{"formula": "CoPd4Pt4", "sg": "I4/mmm", "xc": "r²SCAN", "remark": "metallic, and in good metals electrons carry most of the heat", "ratio of bulk to shear moduli (K/G)": 2.82, "longitudinal sound velocity v_L [km s⁻¹]": 4.50, "v_t [km s⁻¹]": 2.21, "average elastic wave velocity v_m [km s⁻¹]": 2.48, "Debye temperature T_D [K]": 300, "glass limit of κ_lat [W/(m K)]": 0.82}
{"formula": "Cu3Si", "sg": "I4/mmm", "xc": "r²SCAN", "average vibrational frequency of the copper atoms [cm-1]": 163, "average vibrational frequency of the silicon atoms [cm-1]": 254}
{"formula": "Li2HgGa2Br6", "sg": "P-1", "xc": "r2SCAN+rVV10", "Ga–Br nearest-neighbor distance [Å]": 2.37, "Li–Br nearest-neighbor distance [Å]": 2.56, "Li–Hg nearest-neighbor distance [Å]": 3.22}
{"formula": "YBiO3", "sg": "C2/c", "xc": "r²SCAN", "formation energy relative to the convex hull [meV/atom]": 51, "cohesive energy of the solid [eV atom⁻¹]": 5.53, "ρ [g/cm³]": 7.02, "DFT+SOC formation energy [eV atom⁻¹]": -2.467}